Computed values

compound	space group	method	bulk modulus [GPa]
CsO₈PrS₂	Pnna	r2SCAN meta-GGA	31